Calculated properties

We ran r2SCAN on magnesium gallium germanide (Mg₆Ga₂Ge) in P6̄2m and found that its formation energy is -0.17 eV per atom.
When intermetallic CsThAu₄ in P6/mmm is calculated with r2SCAN, the V/N is 29.2 A^3/atom.
We ran optB86b-vdW on LiBiPoI₂ in P6₃mc and found that its layer exfoliation energy is 25.9 meV/Å².
We ran PBE on Gd6ZnAl in P4/mmm and found that its largest atom-resolved magnetic moment is 7.31 μ_B, its volume magnetization μ0M is 0.00 T, its absolute DOS spin polarization at EF is 0.0 % and its energy of the lowest non-ferromagnetic order relative to the ferromagnetic state is -14 meV per magnetic atom.
We ran r2SCAN+rVV10 on Li3Ba2Sb4 in Ibam and found that its D_calc is 4.95 g cm⁻³, its decomposition energy ΔEd (compound minus competing phases) is 57 meV/atom, its E_coh is 3.16 eV per atom and its N(EF) is 0.30 per eV per atom.
We ran SCAN on PbSiO₄ in I4₁md and found that its calculated energy gap is 1.16 eV.
When platinum zinc germanide (Pt₂ZnGe₂) in P3̄m1 is calculated with r2SCAN, the width of the hyperbolic energy window is 0.00 eV, the chroma in the L*a*b* color space is 4, the CIE L* is 82, the CIELAB a* is -3, the colour coordinate b* is 2 and the minimum plasma frequency over polarization directions is 5.26 eV.
When a 2D slab of rhenium tungsten sulfide (ReWS₄) in Pm (2 ML) is calculated with PBE+D3(BJ), the energy of cleavage is 0.59 J/m2.
When rubidium lanthanum protactinium oxide (RbLa₂PaO₆) in P3̄m1 (temperature: 300) is calculated with Boltzmann equation in r2SCAN, the lattice thermal conductivity (κxx + κyy + κzz)/3 at 300 K (r2SCAN, BTE) is 4.42 W/(m·K).
We ran r2SCAN, harmonic on intermetallic YbAuAl in Pnma and found that its upper edge divided by lower edge of the lowest-frequency gap in the r2SCAN phonon spectrum (set to 1 without a gap) is 1.95, its r²SCAN maximum phonon frequency ω_max is 277 cm-1, its lowest zone-center optical phonon frequency from r2SCAN (imaginary modes shown as negative) is 42 cm-1, its Au phonon band center from r2SCAN is 83 cm-1, its single-axis r.m.s. atomic displacement √⟨u²⟩ of Au at T = 298 K (r2SCAN meta-GGA) is 0.091 Å and its single-axis r.m.s. atomic displacement √⟨u²⟩ of Au at T = 0 K (r2SCAN meta-GGA) is 0.0343 Å.
When TaHfC2 in P-3m1 is calculated with PBE (remark: without LO-TO splitting), the highest-frequency Γ mode without LO–TO splitting is 631 cm-1.
When AlO(OH) in Pmn21 (gap: G0W0) is calculated with the Bethe-Salpeter equation (on r2SCAN's bands, from G0W0's gap), the calculated first bright exciton energy (based on the G0W0 gap) is 8.96 eV.